{"formula": "chalcopyrite-type CuPN2(101)/tetragonal GeO2(100) junction", "xc": "r2SCAN+rVV10 with HSE06 band edges", "valence band offset (CuPN2 relative to GeO2) [eV]": 1.94, "conduction band offset (CuPN2 relative to GeO2) [eV]": 1.48}